monoclinic hafnium oxide (P21/c, no. 14), complex formed by a W-for-Hf substitution and a Sn-for-Hf substitution
functional: HSE06
association energy (> 0 is attractive) for (Sn_Hf–W_Hf)[+2] from Sn_Hf[0] + W_Hf[+2]: 0.25 eV
association energy (> 0 is attractive) for (Sn_Hf–W_Hf)[+1] from Sn_Hf[0] + W_Hf[+1]: 0.11 eV
association energy (> 0 is attractive) for (Sn_Hf–W_Hf)[0] from Sn_Hf[0] + W_Hf[0]: 0.05 eV
association energy (> 0 is attractive) for (Sn_Hf–W_Hf)[-2] from Sn_Hf[-2] + W_Hf[0]: 0.15 eV
association energy (> 0 is attractive) for (Sn_Hf–W_Hf)[-3] from Sn_Hf[-2] + W_Hf[-1]: -0.38 eV

monoclinic gallium oxide, complex formed by a Si-for-Ga substitution and a Li-for-Ga substitution
functional: r²SCAN
association energy (> 0 is attractive) for (Li_Ga–Si_Ga)[+1] from Li_Ga[0] + Si_Ga[+1]: 0.39 eV
association energy (> 0 is attractive) for (Li_Ga–Si_Ga)[0] from Li_Ga[-1] + Si_Ga[+1]: 0.73 eV
association energy (> 0 is attractive) for (Li_Ga–Si_Ga)[-1] from Li_Ga[-2] + Si_Ga[+1]: 0.96 eV

monoclinic ZrO2 (P21/c), C on O's site next to Sc on Zr's site
functional: PBE0
association energy (> 0 is attractive) for (C_O–Sc_Zr)[+1] from C_O[+2] + Sc_Zr[-1]: 0.89 eV
association energy (> 0 is attractive) for (C_O–Sc_Zr)[-3] from C_O[-2] + Sc_Zr[-1]: -0.67 eV

4H-silicon carbide (P63mc, no. 186), complex formed by a N-for-C substitution and an As-for-Si substitution
functional: r²SCAN
association energy (> 0 is attractive) for (As_Si–N_C)[+2] from As_Si[+1] + N_C[+1]: -1.04 eV

2H-molybdenum disulfide, complex formed by a Se-for-S substitution and a C-for-S substitution
functional: r²SCAN
association energy (> 0 is attractive) for (C_S–Se_S)[0] from C_S[0] + Se_S[0]: 0.11 eV

HZO (HfZrO4) (Pc, no. 7), complex formed by the O vacancy and the Hf vacancy, ordered alloy
functional: r²SCAN
remark: the host may rearrange around v_Hf–v_O(0); v_Hf can rearrange into a lower defect
association energy (> 0 is attractive) for (V_Hf–V_O)[0] from V_Hf[-2] + V_O[+2]: 2.06 eV

wurtzite GaN (P63mc), Be on Ga's site next to F on N's site
functional: HSE06
association energy (> 0 is attractive) for (Be_Ga–F_N)[+1] from Be_Ga[-1] + F_N[+2]: 1.79 eV
association energy (> 0 is attractive) for (Be_Ga–F_N)[-1] from Be_Ga[-1] + F_N[0]: 1.01 eV

cubic yttrium oxide (Ia-3, no. 206), complex formed by a Si-for-Y substitution and a F-for-O substitution
functional: PBE0
association energy (> 0 is attractive) for (F_O–Si_Y)[+3] from F_O[+1] + Si_Y[+2]: 0.13 eV
association energy (> 0 is attractive) for (F_O–Si_Y)[+2] from F_O[+1] + Si_Y[+1]: 0.35 eV
association energy (> 0 is attractive) for (F_O–Si_Y)[0] from F_O[+1] + Si_Y[-1]: 1.10 eV
association energy (> 0 is attractive) for (F_O–Si_Y)[-1] from F_O[0] + Si_Y[-1]: 1.15 eV
association energy (> 0 is attractive) for (F_O–Si_Y)[-2] from F_O[-1] + Si_Y[-1]: 0.89 eV

zinc-blende GaAs (F-43m), Zn on Ga's site next to interstitial H
functional: HSE06
association energy (> 0 is attractive) for p-type limit, EF = Ev: 0.74 eV
association energy (> 0 is attractive) for EF = Ev + Eg/2: 0.74 eV
association energy (> 0 is attractive) for n-type limit, EF = Ec: -0.14 eV
association energy (> 0 is attractive) for neutral defects: 2.09 eV

theta-alumina (C2/m, no. 12), complex formed by a N-for-O substitution and a Hf-for-Al substitution
functional: HSE06
remark: the host may rearrange around Hf_Al–N_O(+3)
association energy (> 0 is attractive) for p-type limit, EF = Ev: -1.58 eV

zincblende indium phosphide, complex formed by a S-for-P substitution and a C-for-P substitution
functional: r²SCAN
association energy (> 0 is attractive) for (C_P–S_P)[0] from C_P[-1] + S_P[+1]: 0.30 eV

2H-aluminum nitride, complex formed by a Ti-for-Al substitution and a Si-for-Al substitution
functional: r²SCAN
association energy (> 0 is attractive) for (Si_Al–Ti_Al)[+2] from Si_Al[+1] + Ti_Al[+1]: -0.54 eV
association energy (> 0 is attractive) for (Si_Al–Ti_Al)[+1] from Si_Al[+1] + Ti_Al[0]: 0.14 eV
association energy (> 0 is attractive) for (Si_Al–Ti_Al)[0] from Si_Al[+1] + Ti_Al[-1]: 0.71 eV